Simulation summary

r²SCAN shifted to the HSE06 gap run on Bi2P4O13 (space group C2/c) finished: refractive index at 589 nm (at 30° from a) = 1.74, refractive index at 589 nm (at 13° from c) = 1.78, refractive index at 589 nm (along b) = 1.78
r²SCAN+U shifted to the HSE06 gap run on Ca1 O4 V2 (space group P2_1/m, no. 11) finished: refractive index at 589 nm (along b) = 2.00, refractive index at 589 nm (at 36° from c) = 2.13, refractive index at 589 nm (at 37° from a) = 2.45